With PET-OMat-S (machine-learned potential), we obtain for Ge2N2O (Cmc21, no. 36) a unit cell volume (20 atoms) of 285.3 Å³.
Calculations on MnSn5Se6 (C2/m) with r2SCAN+rVV10 yield a unit cell volume (Z = 2) of 619.7 Å³.
Calculations on InAl2N3 (Cmc21, no. 36) with DFT (r2SCAN) yield a unit cell volume of 284.9 Å³ and a number of atoms in the cell of 24.
Calculations on CdZnHg2STe3 (Amm2, no. 38) with HISS yield a unit cell volume of 489.0 Å³, a number of formula units Z of 2 and a volume per atom of 30.56 Å³.
With DFT (r2SCAN), we obtain for HfTiO4 (I41/amd) a unit cell volume of 289.4 Å³ and a number of atoms in the cell of 24.
With SevenNet-0 (machine-learned potential), we obtain for BaMgIn3 (I-4m2, no. 119) a unit cell volume of 306.1 Å³ and a number of atoms in the cell of 10.
Calculations on Sr4MgZnSb2As2 (Cm) with DFT (PBEsol) yield a unit cell volume (20 atoms) of 593.7 Å³.
Calculations on HfMo5Ge2 (P-4m2, no. 115) with hybrid DFT (HSE06) yield a unit cell volume of 123.6 Å³ and a number of formula units Z of 1.
Calculations on Zr6AuAg (Pm-3, no. 200) with DFT (LDA) yield a unit cell volume of 158.7 Å³ and a number of atoms in the cell of 8.
Calculations on Ag2In (Cm, no. 8) with HSEsol yield a unit cell volume of 222.2 Å³, a number of formula units Z of 4 and a volume per atom of 18.52 Å³.
With DFT (PBEsol), we obtain for Ga4AlBN4Sb2 (Cm, no. 8) a unit cell volume (24 atoms) of 346.1 Å³.
With DFT (PBEsol), we obtain for CaCu2Si2 (I4/mmm, no. 139) a unit cell volume (10 atoms) of 157.9 Å³.
Calculations on MgCu2GeSe4 (I-42m, no. 121) with DFT (LDA) yield a unit cell volume (Z = 2) of 347.2 Å³.
Calculations on IrGaGe2 (Cmcm, no. 63) with DFT (r2SCAN) yield a unit cell volume of 264.3 Å³ and a number of atoms in the cell of 16.
Calculations on SrFeHgGa2 (P4/mmm, no. 123) with DFT (PBEsol) (remark: not the ground state; doubtful) yield a unit cell volume (5 atoms) of 106.0 Å³.
With DFT (PBEsol), we obtain for SmCuO2 (R-3m, no. 166) a unit cell volume (hexagonal axes, 12 atoms) of 192.8 Å³.
With DFT (r2SCAN), we obtain for Hf2Ir (I4/mcm, no. 140) a unit cell volume of 238.0 Å³ and a number of atoms in the cell of 12.
With r2SCAN+rVV10, we obtain for ScCrW4 (Cm, no. 8) a unit cell volume of 188.1 Å³ and a number of formula units Z of 2.
Calculations on TlCaI3 (Cmcm) with HSEsol yield a unit cell volume of 770.0 Å³ and a number of atoms in the cell of 20.
Calculations on MnPO4 (Pnma) with r2SCAN+U yield a unit cell volume of 276.7 Å³ and a number of atoms in the cell of 24.
Calculations on NaGe2N3 (Cmc21, no. 36) with DFT (r2SCAN) yield a unit cell volume (24 atoms) of 292.3 Å³ and a volume per atom of 12.18 Å³.
With SevenNet-l3i5 (machine-learned potential), we obtain for RhGaO4 (I41md, no. 109) a unit cell volume of 254.7 Å³ and a number of atoms in the cell of 24.
With GFN1-xTB (tight binding), we obtain for spinel CdGa2O4 (Fd-3m) a unit cell volume (56 atoms) of 688.3 Å³.
With PBE+D3(BJ), we obtain for Pb4C3Ge (Amm2, no. 38) a unit cell volume of 361.7 Å³ and a number of atoms in the cell of 16.
With DFT (PBE), we obtain for GeSiC2 (I-42d) a unit cell volume of 181.1 Å³ and a number of atoms in the cell of 16.
With N12, we obtain for In6BAs7 (R3m, no. 160) a unit cell volume (hexagonal axes) of 1094 Å³ and a number of formula units Z of 3.
Calculations on GaGeSe (R-3m) with r2SCAN+D4 yield a unit cell volume (hexagonal axes, Z = 6) of 435.1 Å³ and a volume per atom of 24.17 Å³.
With DFT (r2SCAN), we obtain for CeCo3B2 (P6/mmm, no. 191) a unit cell volume (6 atoms) of 65.88 Å³.
With GFN1-xTB (tight binding), we obtain for Mo2CoS4 (C2/m, no. 12) a unit cell volume of 224.5 Å³ and a number of formula units Z of 2.
With hybrid DFT (HSE06), we obtain for Ti4Ta4SiGe3 (Amm2, no. 38) a unit cell volume (24 atoms) of 403.4 Å³ and a volume per atom of 16.81 Å³.
Calculations on Er3CSe2 (Immm, no. 71) with DFT (r2SCAN) yield a unit cell volume (Z = 2) of 247.1 Å³.
With EAM (force field), we obtain for Fe3Co10Pt (P3m1, no. 156) a unit cell volume (Z = 1) of 160.2 Å³.